DFT results

compound & symmetry & functional & Drude plasma energy ħΩ_p [eV] & rms electron group velocity at EF [×10⁵ m/s] & electrical resistivity times electron MFP [×10⁻¹⁶ Ω m²] & ħω_p,min [eV] & maximum plasma frequency [eV] & figure of merit ρλ along the optimal transport axis [×10⁻¹⁶ Ω m²] \\
\hline
SrRhPdAl5 & Imm2 & r2SCAN & 4.92 & 6.62 & 14.1 & 4.00 & 5.66 & 11.0 \\